Calculated properties

With HSE06 + SOC, we obtain for Ge1 N5 Ta1 Y2 (Cmc2_1, orthorhombic) an intrinsic carrier density at 600 K of 6.6e+14 cm^-3 and an intrinsic carrier density at 900 K of 5.5e+16 cm^-3.
With r2SCAN + SOC, we obtain for Cd1 Ga1 Sm1 (P-62m, hexagonal) (remark: The undoped crystal's own electrons and holes change the coefficient by 10 μV/K or more up to 10²⁰ per cm³ at 300 K, up to 10²¹ at 600 K and up to 10²¹ at 900 K, and the second set's often at heavier doping and lower temperature too. Those values, of which some even have their sign reversed, hang on the overlap, and on giving electrons and holes the same relaxation time. r2SCAN can close a real gap. In the DFT code and without spin-orbit coupling, HSE06 gives these bands no gap) an intrinsic carrier density at 300 K of 2.8e+20 cm^-3, an intrinsic carrier density at 600 K of 3.3e+20 cm^-3 and an intrinsic carrier density at 900 K of 4.4e+20 cm^-3.
Calculations on Cu1 S5 Sb2 Sc1 (Cmc2_1, orthorhombic) with r2SCAN + SOC (remark: The undoped crystal's own electrons and holes change the coefficient by 10 μV/K or more up to 10¹⁸ per cm³ at 900 K, and the second set's often at heavier doping and lower temperature too. Those values hang on the gap, and on giving electrons and holes the same relaxation time. r2SCAN usually makes a gap too narrow. HSE06 gives these bands a gap of 1.53 eV) yield an intrinsic carrier density at 600 K of 6.1e+15 cm^-3 and an intrinsic carrier density at 900 K of 3e+17 cm^-3.
Calculations on TeS2 (tellurium disulfide) (C2, monoclinic) with HSE06 + SOC yield an intrinsic carrier density at 900 K of 2.3e+15 cm^-3.
With r2SCAN + SOC, we obtain for C7H2Ag2O6 (C2/c, monoclinic) an intrinsic carrier density at 900 K of 1.1e+16 cm^-3.
With r2SCAN + SOC, we obtain for S6 Sc3 Y1 (P2_1/m, monoclinic) (remark: The undoped crystal's own electrons and holes change the coefficient by 10 μV/K or more up to 10¹⁸ per cm³ at 900 K, and the second set's often at heavier doping and lower temperature too. Those values hang on the gap, and on giving electrons and holes the same relaxation time. r2SCAN usually makes a gap too narrow. HSE06 gives these bands a gap of 1.55 eV) an intrinsic carrier density at 600 K of 3.5e+15 cm^-3 and an intrinsic carrier density at 900 K of 1.8e+17 cm^-3.
With HSE06 + SOC, we obtain for Ag1 In5 Te8 (P-42m, tetragonal) an intrinsic carrier density at 600 K of 2.1e+15 cm^-3 and an intrinsic carrier density at 900 K of 1.2e+17 cm^-3.
Calculations on Au1 In1 S3 Sn1 (Cmcm, orthorhombic) with HSE06 + SOC yield an intrinsic carrier density at 600 K of 4.1e+14 cm^-3 and an intrinsic carrier density at 900 K of 4.8e+16 cm^-3.